r2SCAN meta-GGA gives Ti2ThO6 in C2/c an elastic shear modulus of 73 GPa and a Young's modulus of 193 GPa.